Calculated properties

r2SCAN predicts that Mn2Pt4Cu3 (C2/m) has an elastic modulus c11 of 286 GPa, an elastic modulus c12 of 158 GPa, an elastic modulus c13 of 126 GPa, an elastic modulus c22 of 251 GPa, an elastic modulus c23 of 161 GPa and an elastic modulus c33 of 274 GPa.

r2SCAN+U gives CoEr₂O₁₄S₂Te₂ (P1̄) an elastic modulus c11 of 110 GPa, an elastic modulus c12 of 22.1 GPa, an elastic modulus c13 of 39.1 GPa, an elastic modulus c22 of 110 GPa, an elastic modulus c23 of 38.2 GPa and an elastic modulus c33 of 82.9 GPa.

r2SCAN gives La₂Pd₄Zn₃ (Cmce) an elastic modulus c44 of 32.4 GPa, an elastic modulus c55 of 46.8 GPa and an elastic modulus c66 of 18.6 GPa.

r2SCAN+U predicts that Ni₃O₁₆Te₂Ti₃ (Cm) has an elastic modulus c46 of -4.0 GPa.